rhombohedral bismuth(III) telluride in #166, after r2SCAN+rVV10 structural relaxation by r2SCAN with spin-orbit coupling => calculated band gap E$_{g}$ 0.1 eV; vs observed: band gap 0.13 eV (trigonal)